Simulation summary

According to PBEsol+U, tetragonal AgPrO (P4/nmm, No. 129) (remark: another spin order may be lower) has a total spin moment of 2.00 μB/formula unit. According to r²SCAN, tetragonal ZnHgS2 (I-42d, No. 122) has a net moment m per formula unit of 0.00 Bohr magnetons. At the r²SCAN level, cubic Co3Fe5 (Im-3m, No. 229) shows a total spin moment per formula unit of 19.08 μB. According to TM, cubic Ir7Co (Fm-3m, No. 225) has a net moment per formula unit of 3.11 μB. At the r²SCAN level, tetragonal Au4Ti5 (P4/nmm, No. 129) shows a magnetic moment per formula unit of 0.00 μB. At the r²SCAN level, tetragonal MnO2 (P42nm, No. 102) shows a net moment of 0.00 μB/formula unit. According to PBE0, cubic CaCl2 (Fm-3m, No. 225) has a magnetic moment per formula unit of 0.00 μB. At the PBEsol+SOC level, orthorhombic Co7Fe (Pmmm, No. 47) shows a net magnetic moment of 13.94 μB per formula unit. According to r2SCAN+rVV10, trigonal Ta2CSe2 (P-3m1, No. 164) has a net moment per formula unit of 0.00 μB. At the PBE level, hexagonal HfSc3 (P63/mmc, No. 194) shows a net moment of 0.00 μB/formula unit. According to r²SCAN, orthorhombic RuNi5Cr2 (Immm, No. 71) has a total magnetic moment of 4.86 μB/formula unit. According to HSE06, tetragonal CoRhYP2 (I-4m2, No. 119) (remark: not the ground state) has a net moment of 1.68 μB/formula unit. At the r²SCAN level, rhombohedral SnAgNa2 (R3m, No. 160) shows a net moment m per formula unit of 0.00 Bohr magnetons. According to r²SCAN, orthorhombic MgSeO3 (Pnma, No. 62) has a total magnetic moment of 0.00 μB/formula unit. According to r²SCAN, rhombohedral NbSCl (R3m, No. 160) has a net moment of 0.00 μB/formula unit. According to HSE06, Ba3In2(AsO4)4 (P21/c) has a net magnetic moment of 0.00 μB per formula unit. According to PBE, BaMnGe (P4/nmm) has a net moment of 0.00 μB/formula unit. At the PBEsol level, hexagonal H4NiNBr3 (P63, No. 173) (remark: another spin order may be lower) shows a total spin moment per formula unit of 2.00 μB. According to PBE, monoclinic NiPt2Fe (C2/m, No. 12) (remark: another spin order may be lower) has a total spin moment per formula unit of 4.75 μB. At the r2SCAN+rVV10 level, Li3NbO4 (I-42m) shows a total magnetic moment per formula unit of 0.00 μB. At the PBEsol level, BaThSb2Se2 (Pm) shows a magnetic moment of 0.00 μB per formula unit. At the PBEsol level, hexagonal CuCeSi (P63/mmc, No. 194) shows a total spin moment of 0.89 μB/formula unit. At the PBE level, orthorhombic Ni6FeV (Cmmm, No. 65) (remark: another spin order may be lower) shows a total spin moment of 4.74 μB per formula unit. At the PBE level, cubic ReK2H6 (Fm-3m, No. 225) shows a magnetic moment of 0.00 μB/formula unit.